First-principles data

CuGeSiP3 (#8)
functional: r2SCAN
energy above the hull (EAH): 7 meV per atom
cohesive energy of the solid: 3.97 eV/atom
density of states at the Fermi energy: 0.04 per eV per atom
band value of the electronic specific heat coefficient: 0.54 mJ/(mol K²)
D_calc: 3.85 g/cm^3

Hf3TaC4 (#65)
functional: r2SCAN
energy above the hull (EAH): 0.0 meV per atom
cohesive energy of the solid: 8.21 eV/atom
density of states at the Fermi energy: 0.17 per eV per atom
band value of the electronic specific heat coefficient: 3.28 mJ/(mol K²)
D_calc: 13.13 g/cm^3
formation energy with SOC: -1.019 eV/atom

MgPdTe (Pnma)
functional: r2SCAN
energy above the hull (EAH): 97 meV per atom
cohesive energy of the solid: 3.38 eV/atom
density of states at the Fermi energy: 0.02 per eV per atom
band value of the electronic specific heat coefficient: 0.15 mJ/(mol K²)
D_calc: 6.69 g/cm^3
formation energy with SOC: -0.677 eV/atom

SrPt2Ga5 (#71)
functional: r2SCAN
energy above the hull (EAH): 25 meV per atom
cohesive energy of the solid: 4.11 eV/atom
density of states at the Fermi energy: 0.26 per eV per atom
band value of the electronic specific heat coefficient: 4.80 mJ/(mol K²)
D_calc: 9.06 g/cm^3
formation energy with SOC: -0.677 eV/atom

Sc2MnPd9 (#123)
functional: r2SCAN
energy above the hull (EAH): 8 meV per atom
cohesive energy of the solid: 4.71 eV/atom
density of states at the Fermi energy: 0.77 per eV per atom
band value of the electronic specific heat coefficient: 21.7 mJ/(mol K²)
D_calc: 9.89 g/cm^3

ZrTi6Sb6 (#191)
functional: r2SCAN
energy above the hull (EAH): 0.0 meV per atom
cohesive energy of the solid: 4.40 eV/atom
density of states at the Fermi energy: 0.40 per eV per atom
band value of the electronic specific heat coefficient: 12.3 mJ/(mol K²)
D_calc: 7.09 g/cm^3
formation energy with SOC: -0.627 eV/atom

K5As4 (#12)
functional: r2SCAN+rVV10
energy above the hull (EAH): 0.0 meV per atom
cohesive energy of the solid: 2.46 eV/atom
density of states at the Fermi energy: 0.20 per eV per atom
band value of the electronic specific heat coefficient: 4.23 mJ/(mol K²)
D_calc: 2.91 g/cm^3

Hf4AlP (#97)
functional: r2SCAN
energy above the hull (EAH): 0.0 meV per atom
cohesive energy of the solid: 6.16 eV/atom
density of states at the Fermi energy: 0.34 per eV per atom
band value of the electronic specific heat coefficient: 4.80 mJ/(mol K²)
D_calc: 11.39 g/cm^3
formation energy with SOC: -0.755 eV/atom

Co4Ni4Rh (#139)
functional: r2SCAN
energy above the hull (EAH): 28 meV per atom
cohesive energy of the solid: 4.77 eV/atom
density of states at the Fermi energy: 0.95 per eV per atom
band value of the electronic specific heat coefficient: 20.07 mJ/(mol K²)
D_calc: 9.57 g/cm^3

La2Cu4AgSn3 (#115)
functional: r2SCAN
energy above the hull (EAH): 25 meV per atom
cohesive energy of the solid: 4.05 eV/atom
density of states at the Fermi energy: 0.37 per eV per atom
band value of the electronic specific heat coefficient: 8.7 mJ/(mol K²)
D_calc: 7.88 g/cm^3
formation energy with SOC: -0.443 eV/atom

Sr2MgAu (#38)
functional: r2SCAN
energy above the hull (EAH): 66 meV per atom
cohesive energy of the solid: 2.60 eV/atom
density of states at the Fermi energy: 0.67 per eV per atom
band value of the electronic specific heat coefficient: 6.36 mJ/(mol K²)
D_calc: 4.88 g/cm^3
formation energy with SOC: -0.423 eV/atom

MnSbTe4 (#12)
functional: r2SCAN+rVV10
energy above the hull (EAH): 59 meV per atom
cohesive energy of the solid: 2.91 eV/atom
density of states at the Fermi energy: 0.49 per eV per atom
band value of the electronic specific heat coefficient: 6.90 mJ/(mol K²)
D_calc: 6.56 g/cm^3
formation energy with SOC: -0.202 eV/atom

TlHgAuTe2 (P2/c)
functional: r2SCAN+rVV10
energy above the hull (EAH): 55 meV per atom
cohesive energy of the solid: 2.53 eV/atom
density of states at the Fermi energy: 0.03 per eV per atom
band value of the electronic specific heat coefficient: 0.30 mJ/(mol K²)
D_calc: 9.06 g/cm^3
formation energy with SOC: -0.118 eV/atom

Hf4Co2In4Sn (#10)
functional: r2SCAN
energy above the hull (EAH): 15 meV per atom
cohesive energy of the solid: 4.68 eV/atom
density of states at the Fermi energy: 0.37 per eV per atom
band value of the electronic specific heat coefficient: 9.7 mJ/(mol K²)
D_calc: 10.71 g/cm^3
formation energy with SOC: -0.338 eV/atom

Sc2ZrGa4 (#139)
functional: r2SCAN
energy above the hull (EAH): 86 meV per atom
cohesive energy of the solid: 4.18 eV/atom
density of states at the Fermi energy: 0.63 per eV per atom
band value of the electronic specific heat coefficient: 10.36 mJ/(mol K²)
D_calc: 5.85 g/cm^3

Hf2ZrIr2In3 (#38)
functional: r2SCAN
energy above the hull (EAH): 0.0 meV per atom
cohesive energy of the solid: 5.69 eV/atom
density of states at the Fermi energy: 0.31 per eV per atom
band value of the electronic specific heat coefficient: 5.92 mJ/(mol K²)
D_calc: 12.3 g/cm^3
formation energy with SOC: -0.706 eV/atom

Nb5Ir (#65)
functional: r2SCAN
energy above the hull (EAH): 55 meV per atom
cohesive energy of the solid: 6.82 eV/atom
density of states at the Fermi energy: 0.71 per eV per atom
band value of the electronic specific heat coefficient: 10.02 mJ/(mol K²)
D_calc: 10.55 g/cm^3
formation energy with SOC: -0.276 eV/atom

LaYSc2Co (#123)
functional: r2SCAN
energy above the hull (EAH): 106 meV per atom
cohesive energy of the solid: 4.18 eV/atom
density of states at the Fermi energy: 1.10 per eV per atom
band value of the electronic specific heat coefficient: 12.90 mJ/(mol K²)
D_calc: 4.71 g/cm^3

SrCaMgAg (F-43m)
functional: r2SCAN
energy above the hull (EAH): 118 meV per atom
cohesive energy of the solid: 2.20 eV/atom
density of states at the Fermi energy: 0.88 per eV per atom
band value of the electronic specific heat coefficient: 8.24 mJ/(mol K²)
D_calc: 3.54 g/cm^3

YPdPtSn (#216)
functional: r2SCAN
energy above the hull (EAH): 73 meV per atom
cohesive energy of the solid: 5.22 eV/atom
density of states at the Fermi energy: 0.44 per eV per atom
band value of the electronic specific heat coefficient: 4.12 mJ/(mol K²)
D_calc: 10.95 g/cm^3
formation energy with SOC: -0.909 eV/atom

YMn4Ga4Al4 (#139)
functional: r2SCAN
energy above the hull (EAH): 53 meV per atom
cohesive energy of the solid: 3.62 eV/atom
density of states at the Fermi energy: 0.46 per eV per atom
band value of the electronic specific heat coefficient: 14.2 mJ/(mol K²)
D_calc: 5.70 g/cm^3

V2Pd8Al (#12)
functional: r2SCAN
energy above the hull (EAH): 49 meV per atom
cohesive energy of the solid: 4.54 eV/atom
density of states at the Fermi energy: 0.74 per eV per atom
band value of the electronic specific heat coefficient: 19.2 mJ/(mol K²)
D_calc: 10.14 g/cm^3

La2WCrC3 (#8)
functional: r2SCAN
energy above the hull (EAH): 56 meV per atom
cohesive energy of the solid: 6.22 eV/atom
density of states at the Fermi energy: 0.45 per eV per atom
band value of the electronic specific heat coefficient: 7.42 mJ/(mol K²)
D_calc: 8.15 g/cm^3
formation energy with SOC: -0.191 eV/atom

Mg2Pd3Hg (#65)
functional: r2SCAN
energy above the hull (EAH): 6 meV per atom
cohesive energy of the solid: 3.28 eV/atom
density of states at the Fermi energy: 0.24 per eV per atom
band value of the electronic specific heat coefficient: 3.36 mJ/(mol K²)
D_calc: 9.68 g/cm^3
formation energy with SOC: -0.597 eV/atom

Au3Al2 (Pnma)
functional: r2SCAN
energy above the hull (EAH): 34 meV per atom
cohesive energy of the solid: 3.82 eV/atom
density of states at the Fermi energy: 0.21 per eV per atom
band value of the electronic specific heat coefficient: 2.45 mJ/(mol K²)
D_calc: 12.27 g/cm^3
formation energy with SOC: -0.352 eV/atom

Ag3TiTe4 (#215)
functional: r2SCAN+rVV10
energy above the hull (EAH): 82 meV per atom
cohesive energy of the solid: 3.33 eV/atom
density of states at the Fermi energy: 1.02 per eV per atom
band value of the electronic specific heat coefficient: 19.28 mJ/(mol K²)
D_calc: 5.72 g/cm^3
formation energy with SOC: -0.274 eV/atom

Ag2Ni2F7 (#227)
functional: r2SCAN+U
energy above the hull (EAH): 1 meV per atom
density of states at the Fermi energy: 0.30 per eV per atom
band value of the electronic specific heat coefficient: 7.8 mJ/(mol K²)
D_calc: 5.66 g/cm^3

Sc4AgIn2Ga (R-3m)
functional: r2SCAN
energy above the hull (EAH): 52 meV per atom
cohesive energy of the solid: 3.81 eV/atom
density of states at the Fermi energy: 0.80 per eV per atom
band value of the electronic specific heat coefficient: 15.12 mJ/(mol K²)
D_calc: 5.82 g/cm^3

Ni9CuZn2 (P4/mmm)
functional: r2SCAN
energy above the hull (EAH): 33 meV per atom
cohesive energy of the solid: 4.11 eV/atom
density of states at the Fermi energy: 0.69 per eV per atom
band value of the electronic specific heat coefficient: 19.6 mJ/(mol K²)
D_calc: 9.17 g/cm^3

Y2MgSn2 (#71)
functional: r2SCAN
energy above the hull (EAH): 82 meV per atom
cohesive energy of the solid: 3.96 eV/atom
density of states at the Fermi energy: 0.52 per eV per atom
band value of the electronic specific heat coefficient: 6.15 mJ/(mol K²)
D_calc: 5.49 g/cm^3
formation energy with SOC: -0.668 eV/atom

Ag3Al4 (#166)
functional: r2SCAN
energy above the hull (EAH): 14 meV per atom
cohesive energy of the solid: 3.30 eV/atom
density of states at the Fermi energy: 0.29 per eV per atom
band value of the electronic specific heat coefficient: 4.83 mJ/(mol K²)
D_calc: 6.22 g/cm^3

Ba2AgAuAs2 (P-6m2)
functional: r2SCAN+rVV10
energy above the hull (EAH): 1 meV per atom
cohesive energy of the solid: 3.94 eV/atom
density of states at the Fermi energy: 0.017 per eV per atom
band value of the electronic specific heat coefficient: 0.24 mJ/(mol K²)
D_calc: 7.44 g/cm^3
formation energy with SOC: -1.014 eV/atom